Simulation summary

| compound | symmetry | case | functional | remark | result |
|---|---|---|---|---|---|
| film of AgScSe2(0001) on GaAs(111)A, fit 2 | - | - | r2SCAN+rVV10 | - | work of separation 1.05 J/m²; shortest distance across 2.43 Å; interface dipole -0.491 eV |
| melt-quenched amorphous Al0.5Hf0.5Ox | - | - | r2SCAN | a learned potential made the glass | static dielectric constant 13.730 |
| Mg6PdSn | P4/mmm | - | r2SCAN | - | shear modulus 26.3 GPa; Young's modulus 68.2 GPa; Poisson ratio 0.30; density 3.83 g/cm³; hydrostatic bulk modulus 55.7 GPa; universal anisotropy index 0.75 |
| 2H delafossite CuAlO2 | - | (10-10) face, 12.3 Å film | HSE06 | - | surface electron affinity 2.62 eV |
| single-layer PtTe2 on a Cr(110) electrode | - | - | r2SCAN+rVV10 | the sheet didn't stay whole | unrelaxed work of separation 2.01 J/m²; spacing 2.39 Å; work function of the contact 5.05 eV; change of vacuum level on adding the sheet -0.356 eV |
| GaS2 | P-1 | - | r2SCAN and r2SCAN+rVV10 | - | highest polar longitudinal frequency 416 cm-1 |
| AgAuP3 | C2/m | - | r2SCAN + spin-orbit coupling | The undoped crystal's own electrons and holes change the coefficient by 10 μV/K or more up to 10¹⁸ per cm³ at 300 K, up to 10¹⁹ at 600 K and up to 10²⁰ at 900 K, and the second set's often at heavier doping and lower temperature too. Those values, of which some even have their sign reversed, hang on the gap, and on giving electrons and holes the same relaxation time. r2SCAN usually makes a gap too narrow. HSE06 gives these bands a gap of 0.56 eV | undoped conductivity over relaxation time (300 K) 0.039 ×10¹⁸ per Ω m s; undoped conductivity over relaxation time (600 K) 0.59 ×10¹⁸ per Ω m s; undoped conductivity over relaxation time (900 K) 1.9 ×10¹⁸ per Ω m s |
| HoGaBr6 | P2/c | no spin | r2SCAN+rVV10 | 4f levels left out | theoretical band gap 3.13 eV |
| EuAuTeF | P4/nmm | - | r2SCAN | - | transverse speed of sound in a polycrystal 1.047 km/s; elastic Debye temperature 126.5 K |
| BaY4Si5O17 | P21/m | - | HSE06 | - | theoretical least direct gap 6.67 eV; theoretical band gap with spin-orbit coupling 6.64 eV |
| sinoite (Si2N2O) | - | O_N | PBE0 | - | transition level above valence band (+1/-1) 4.95 eV |
| Ca2FeMoO6 | P4/mmm | on the lattice of Sr2FeMoO6 | PBEsol+DMFT | - | largest lasting moment of a d shell in the paramagnet 4.494 μB; largest instantaneous moment of a d shell 4.554 μB |
| LiLaOS | P4/nmm | - | r2SCAN | - | energy above hull 0.0 meV/atom; cohesive energy 5.56 eV/atom; density 4.56 g/cm³ |
| film of GaSe(0001) [P63/mmc] on Ag2MoO4(111) | - | - | r2SCAN+rVV10 | - | work of separation 0.461 J/m²; shortest distance across 2.51 Å; interface dipole -1.65 eV |
| InGaSSe | R3m | - | HSE06+D3(BJ) | - | volume 24.3 Å³ per atom |
| ScNpS3 | Cmcm | - | r2SCAN | - | theoretical band gap with spin-orbit coupling 0.00 eV |
| CePdSb2 | P4/nmm | (101) surface, ending in Sb over PdSb | r2SCAN | - | surface energy 0.79 J/m² |
| Ruddlesden–Popper Sr3Ti2O7 | I4/mmm | v_O, site 2b at 0 0 0.5 | r2SCAN with HSE06 band edges | further charges may be stable; Its formation energy is below zero at every Fermi level, so either the crystal takes up this defect in bulk, or a competing phase that would limit it isn't listed | transition level above valence band (+2/+1) 3.43 eV; transition level below conduction band (+2/+1) 0.00 eV; transition level above valence band (+1/0) 3.44 eV; transition level below conduction band (+1/0) 0.00 eV |
| Fr3CrF6 | Fm-3m | - | r2SCAN + spin-orbit coupling | - | orbital moments (spins along a, Cr) -0.028 μB |
| Sc4SnS2 | Cmcm | - | r2SCAN | - | elastic constant (C11) 131 GPa; elastic constant (C12) 76.6 GPa; elastic constant (C13) 54.6 GPa; elastic constant (C22) 120 GPa; elastic constant (C23) 70.0 GPa; elastic constant (C33) 150 GPa |
| SrRh6GeAs3 | P-6m2 | neutral As-on-Rh antisite (12-fold site), 33-atom cell | BEEF-vdW | - | density of states within about 0.4 eV of the Fermi level 0.478 states/eV per atom |
| CsLiHgS2 | Cmme | S_i | r2SCAN+rVV10 with HSE06 band edges | - | transition level above valence band (+2/+1) 0.34 eV; transition level below conduction band (+2/+1) 3.15 eV; transition level above valence band (+1/0) 0.60 eV; transition level below conduction band (+1/0) 2.89 eV; transition level above valence band (0/-2) 2.77 eV; transition level below conduction band (0/-2) 0.72 eV |
| NbV5 | P-3m1 | - | PBEsol | - | volume 13.8 Å³ per atom |
| Al4N3P | P3m1 | - | r2SCAN | - | lowest optical phonon at the zone centre (negative if imaginary) 111.3 cm⁻¹ |
| YIr3B | Cm | (110) face | r2SCAN | on the YIr2 side of (110), next to Ir and Y | barrier to splitting adsorbed N2 in r2SCAN 1.22 eV; transition-state energy for splitting N2 in r2SCAN -0.18 eV; energy of N2's fragments side by side in r2SCAN -2.20 eV |
| TiAgZnAl | F-43m | - | r2SCAN+SOC | - | theoretical band gap 0.00 eV |
| LaBiMn4O12 | P-31m | - | r2SCAN+U | - | net magnetic moment 0.00 μB per atom |
| MgCl2·4H2O | Pbcn | - | r2SCAN+rVV10 | - | distance to the next valence band 0.00 eV |
| Ba2InGa2As4 | C2/m | - | r2SCAN+rVV10 | - | mean interband ε2 from 800 to 2500 nm 9.3 |
| melt-quenched amorphous Si-Y-La-O-N (cation ratio Si:Y:La = 42:40:18, N/(N+O) = 0.22) | - | - | r2SCAN | a learned potential made the glass | theoretical gap with tail states 3.467 eV |
| Sr2Ni5Si4 | C2/m | - | r2SCAN | - | colour CIELAB (L*) 76; colour CIELAB (a*) -1; colour CIELAB (b*) 9; colour CIELAB (C*) 9 |
| Sr5Cd3Sb3F7 | P4/nmm | - | r2SCAN+rVV10 | - | shear modulus 30 GPa; Young's modulus 77 GPa |